Eu3Ga4Ge6 (No. 12), 151Eu Mössbauer spectrum by DFT-r2SCAN => average Mössbauer isomer shift (IS) referenced to EuF3 -10.1 mm/s